crystal, symmetry, functional, result
orthorhombic Ag2GeSe2S, Cmc21, "the study of doping limits (r²SCAN, against HSE06's band edges)", "Fermi-level limit for hole doping, measured upward from the top of the valence band -0.16 eV"
orthorhombic Mg3GeS4, Cmmm, "the study of doping limits (r²SCAN+rVV10, against HSE06's band edges)", "Fermi-level limit for hole doping, measured upward from the top of the valence band -0.28 eV; CBM energy minus n-type Fermi-level pinning energy 1.66 eV"